First-principles data

Task: estimate the r2SCAN result for RaOsF6 in R-3m.
Answer: shortest Os–F distance 1.95 Å and shortest Ra–F distance 2.86 Å

Task: estimate the r2SCAN result for Rh4Er5Ge10 in P4/mbm.
Answer: shortest Rh–Ge distance 2.42 Å, Ge–Ge nearest-neighbor distance 2.44 Å and shortest Er–Ge distance 2.89 Å

Q: What does r2SCAN give for AlIr2TaCa in I-4m2?
A: The superconducting gap Δ is 0.13 meV, the relative spread of the superconducting gap is 36 %, the superconducting London penetration depth is 66 nm, the coherence length is 390 nm, the electronic specific heat coefficient γ including electron-phonon enhancement is 13 mJ/(K² mol of formula units) and the total density of states at E_F (spin up + spin down) is 0.75 per eV per atom.

Q: What does r2SCAN shifted to the HSE06 gap give for PuRb2O4 in I4/mmm?
A: The n_∞ is 1.92, the high-frequency relative permittivity is 3.69, the real refractive index (589 nm) is 1.98, the optical anisotropy Δn in the long-wavelength limit is 0.002, the birefringence value (Δn) at λ = 589 nm is 0.036 and the photon energy hν at the 1 per micron onset of direct absorption is 3.74 eV.

Q: What does r2SCAN+SOC give for holes in ScAl3C3 in P63/mmc (remark: The undoped crystal's own electrons and holes change the coefficient by 10 μV/K or more up to 10¹⁹ per cm³ at 600 K and up to 10²⁰ at 900 K, and the second set's often at heavier doping and lower temperature too. Those values, of which some even have their sign reversed, hang on the gap, and on giving electrons and holes the same relaxation time. r2SCAN usually makes a gap too narrow. HSE06 gives these bands a gap of 0.74 eV)?
A: The Seebeck coefficient S at T = 900 K and doping concentration 1e+20 cm⁻³ is 165 uV/K.

Q: What does r2SCAN give for Ir4WMg3 in P4/mmm?
A: The mean Bader basin volume V_Bader of Mg is 4.7 Å^3, the mean Bader basin volume V_Bader of W is 13.1 Å^3 and the mean Bader basin volume V_Bader of Ir is 22.7 Å^3.

Q: What does r2SCAN give for Sc2Se3 in Fddd?
A: The F_vib(50 K) is 30 meV atom⁻¹, the F_vib(100 K) is 26 meV atom⁻¹, the F_vib(200 K) is 8 meV atom⁻¹, the F_vib(298 K) is -22 meV atom⁻¹, the F_vib(600 K) is -157 meV atom⁻¹ and the F_vib(1000 K) is -394 meV atom⁻¹.

Q: What does r2SCAN give for TaHfN3 in R3c?
A: The density ρ is 11.09 g/cc, the energy above the lowest-energy combination of other phases is 39 meV atom⁻¹ and the cohesive energy of the solid is 7.25 eV atom⁻¹.